Simulation summary

When Cs2S3Si (#12) is calculated with r2SCAN and r2SCAN+rVV10, the static relative permittivity is 6.7.
We ran PBEsol on Ba2O6SrU (#148) and found that its static relative permittivity is 23.7.
When Sr6ZrO8 (Fm-3m) is calculated with PBEsol, the static relative permittivity is 15.1.
When Cs2SrPb2Se2S2 (C2/m) is calculated with PBEsol, the static relative permittivity is 12.1.
We ran r2SCAN and r2SCAN+rVV10 on O5STe (#2) and found that its static relative permittivity is 21.1.
We ran r2SCAN and r2SCAN+rVV10 on Mo2TeS3 (P3m1) and found that its static relative permittivity is 14.1.
We ran r2SCAN and r2SCAN+rVV10 on CaSb2F12 (C2) and found that its static relative permittivity is 4.5.
When LaP5 (#11) is calculated with r2SCAN, the static relative permittivity is 16.1.
When Ga6InP7 (#44) (+1.6% biaxial strain in the (001) plane) is calculated with r2SCAN, the static relative permittivity is 11.9.
When PdSeS (P212121) is calculated with r2SCAN and r2SCAN+rVV10, the static relative permittivity is 14.1.
We ran r2SCAN on BaBiO5V (#2) and found that its static relative permittivity is 15.1.
We ran r2SCAN+D3(BJ) on K4H2ClBr (P2/m) (at 4 GPa) and found that its static relative permittivity is 4.7.
When LiNa3O4Sr2 (#8) (+2% biaxial strain in the (100) plane) is calculated with PBEsol, the static relative permittivity is 14.9.
We ran r2SCAN and HSE06 on Fe3N5Sr3 (#2) and found that its static relative permittivity is 18.2.
We ran r2SCAN on MgGaAlS4 (I-4) and found that its static relative permittivity is 7.3.
When Cd2InNaS2Se2 (#42) is calculated with PBEsol (remark: doubtful), the static relative permittivity is 9.3.
When rock-salt BaS (#225) (+2.4% biaxial strain in the (111) plane) is calculated with PBEsol, the static relative permittivity is 15.5. When unstrained BaS (Fm-3m) is measured, the static permittivity is 11.3.
We ran r2SCAN on Ge4P4Ru (#1) and found that its static relative permittivity is 18.4.
We ran r2SCAN and r2SCAN+rVV10 on Bi2S3 (#12) and found that its static relative permittivity is 47.6. Experimentally, Bi2S3 (Pnma) has a static permittivity of 100 (single crystal).
We ran r2SCAN+U, with HSE06's ε∞ on FeO4Ta (#109) and found that its static relative permittivity is 47.5.
We ran r2SCAN+U and HSE06 on F8In2Mn (#12) and found that its static relative permittivity is 7.4.
When LuYO3 (C2) is calculated with r2SCAN, the static relative permittivity is 12.8.
We ran r2SCAN+U, with HSE06's ε∞ on K2O8V3 fresnoite and found that its static relative permittivity is 8.8.
We ran HSE06 on Al6O12SeSr4 (#217) and found that its static relative permittivity is 8.9.